Task: estimate the r2SCAN+rVV10 result for Cs2TlRhBr6 [Fm-3m].
Answer: highest NQR transition frequency for Br 152 MHz